Calculated properties

Calculations on La$_7$C$_2$Bi$_3$ in Cmmm, No. 65 with r2SCAN+rVV10 (remark: elastically unstable) yield a mass density of 7.77 g/cm3.
With PBEsol, we obtain for CdCoFe$_{14}$ in Cmmm, No. 65 a mass density of 8.644 g/cm3, an average nearest-neighbor distance ⟨d$_{NN}$⟩ of 2.420 angstrom, a cell length a of 5.687 angstrom, a cell length b of 8.055 angstrom, a cell parameter along the c axis of 7.995 angstrom and a mean distance d$_{avg}$ of the 14 nearest atoms from the Cd site of 2.650 angstrom.
With r²SCAN, we obtain for HfCdMgLi$_2$O$_5$ in P1, No. 1 a mass density of 6.51 g/cm3, a decomposition energy (negative if stable) of 39 meV per atom and an atomisation energy per atom of 5.26 eV atom⁻¹.
With r²SCAN, we obtain for WTaTi$_2$B$_4$ in Pmm2, No. 25 a mass density of 9.92 g/cm3, a decomposition energy (negative if stable) of 9 meV per atom, an atomisation energy per atom of 7.13 eV atom⁻¹ and a total density of states (TDOS) at E$_F$ of 0.24 per eV per atom.
Calculations on Ag$_9$Zr$_2$As$_5$ in P2$_1$/m, No. 11 (non-spin-polarized) with r2SCAN+rVV10 yield a mass density of 8.59 g/cm3, an atomisation energy per atom of 3.79 eV atom⁻¹ and a total density of states (TDOS) at E$_F$ of 0.214 per eV per atom.
Calculations on Co$_{71}$B$_{16}$Nb$_{13}$ glass with r²SCAN (remark: a learned potential made the glass) yield a ρ of 8.522 g/cm3 and a formation energy E$_f$ of 0.000 eV atom⁻¹.
With r²SCAN, we obtain for PtCa$_2$B in R3m, No. 160 a mass density of 5.050 g/cm3, an average nearest-neighbor distance ⟨d$_{NN}$⟩ of 2.581 angstrom, a cell length a of 3.765 angstrom, a cell parameter along the c axis of 22.98 angstrom and a mean distance d$_{avg}$ of the 3 nearest atoms from the Pt site of 2.174 angstrom.
Calculations on ZnCo$_3$Ca$_2$ in R-3m, No. 166 with PBEsol yield a mass density of 5.727 g/cm3, an average nearest-neighbor distance ⟨d$_{NN}$⟩ of 2.671 angstrom, a cell length a of 5.031 angstrom, a cell parameter along the c axis of 12.79 angstrom and a mean distance d$_{avg}$ of the 12 nearest atoms from the Co site of 2.766 angstrom.
With r²SCAN, we obtain for FeCoLa$_2$Sr$_2$O$_8$ in Amm2, No. 38 a mass density of 6.33 g/cm3, a decomposition energy (negative if stable) of -2 meV per atom and an atomisation energy per atom of 5.91 eV atom⁻¹.
Calculations on NbTeF$_2$ in C2/m, No. 12 with r2SCAN+rVV10 yield a mass density of 5.77 g/cm3, a decomposition energy (negative if stable) of 118 meV per atom and an atomisation energy per atom of 4.89 eV atom⁻¹.
Calculations on CsHoSe$_2$ in R-3m, No. 166 with PBEsol yield a mass density of 6.064 g/cm3, an average nearest-neighbor distance ⟨d$_{NN}$⟩ of 3.028 angstrom, a cell length a of 4.194 angstrom, a cell parameter along the c axis of 24.58 angstrom and a mean distance d$_{avg}$ of the 6 nearest atoms from the Cs site of 3.536 angstrom.
Calculations on ZnBa$_4$O$_5$ in I4, No. 79 with HSE06 yield a mass density of 6.010 g/cm3, an average nearest-neighbor distance ⟨d$_{NN}$⟩ of 2.350 angstrom, a cell length a of 8.118 angstrom, a cell parameter along the c axis of 5.825 angstrom and a mean distance d$_{avg}$ of the 6 nearest atoms from the Ba site of 2.766 angstrom.
With PBEsol, we obtain for Pt$_7$Fe$_2$ in Fmmm, No. 69 a mass density of 18.96 g/cm3, an average nearest-neighbor distance ⟨d$_{NN}$⟩ of 2.666 angstrom, a cell length a of 3.859 angstrom, a cell length b of 11.53 angstrom, a cell parameter along the c axis of 11.63 angstrom and a mean distance d$_{avg}$ of the 12 nearest atoms from the Fe site of 2.692 angstrom.
Calculations on SrCaYBiO6 in P-1 with r²SCAN yield a mass density of 6.04 g/cm3, a decomposition energy (negative if stable) of 3 meV per atom and an atomisation energy per atom of 5.40 eV atom⁻¹.
Calculations on V$_2$CaO$_6$ in C2/m, No. 12 with r²SCAN yield a mass density of 3.10 g/cm3, a decomposition energy (negative if stable) of -15 meV per atom and an atomisation energy per atom of 5.97 eV atom⁻¹.
Calculations on Th$_2$La$_2$O$_7$ in R-3m, No. 166 with r²SCAN yield a mass density of 8.34 g/cm3, a decomposition energy (negative if stable) of 3 meV per atom and an atomisation energy per atom of 7.56 eV atom⁻¹.
With r²SCAN, we obtain for ordered Zr$_2$Sn$_{0.5}$Ge$_{0.5}$ in Imma, No. 74 a mass density of 7.121 g/cm3, an average nearest-neighbor distance ⟨d$_{NN}$⟩ of 2.862 angstrom, a cell length a of 5.720 angstrom, a cell length b of 5.743 angstrom, a cell parameter along the c axis of 15.79 angstrom and a mean interatomic distance between germanium and its 9 nearest neighbouring atoms of 2.936 angstrom.
With r²SCAN, we obtain for Ir$_2$Y$_2$O$_7$ in Fd-3m, No. 227 a mass density of 8.53 g/cm3, a decomposition energy (negative if stable) of -26 meV per atom, an atomisation energy per atom of 6.16 eV atom⁻¹ and a total density of states (TDOS) at E$_F$ of 0.25 per eV per atom.
Calculations on Bi3O2SeSCl in I4mm with r2SCAN+rVV10 yield a mass density of 7.82 g/cm3, a decomposition energy (negative if stable) of 13 meV per atom and an atomisation energy per atom of 3.59 eV atom⁻¹.
With r²SCAN, we obtain for Sc$_5$Ge$_2$ in P-1, No. 2 a mass density of 4.11 g/cm3, a decomposition energy (negative if stable) of 48 meV per atom, an atomisation energy per atom of 4.64 eV atom⁻¹ and a total density of states (TDOS) at E$_F$ of 0.65 per eV per atom.
Calculations on Ir$_2$LaSi$_2$ in I4/mmm, No. 139 with r²SCAN yield a mass density of 10.90 g/cm3, a decomposition energy (negative if stable) of -87 meV per atom, an atomisation energy per atom of 6.63 eV atom⁻¹ and a total density of states (TDOS) at E$_F$ of 0.31 per eV per atom.
With r2SCAN+U, we obtain for T′-CuLa$_2$O$_4$ in I4/mmm, No. 139 a mass density of 6.68 g/cm3 and a decomposition energy (negative if stable) of -20 meV per atom. When CuLa2O4 (Cmce) is measured, the density is 7.03 g/cm³ (single crystal, annealed in N2).
Calculations on AlFe$_4$Mn$_3$V$_2$Si$_2$ in P-3m1, No. 164 with r²SCAN yield a mass density of 7.23 g/cm3, a decomposition energy (negative if stable) of 68 meV per atom, an atomisation energy per atom of 4.49 eV atom⁻¹ and a total density of states (TDOS) at E$_F$ of 0.20 per eV per atom.
With r²SCAN, we obtain for SnPbNa$_2$Cl$_6$ in R3, No. 146 a mass density of 3.386 g/cm3, an average nearest-neighbor distance ⟨d$_{NN}$⟩ of 2.729 angstrom, a cell length a of 7.294 angstrom, a cell parameter along the c axis of 18.67 angstrom and a mean distance d$_{avg}$ of the 6 nearest atoms from the Pb site of 2.928 angstrom.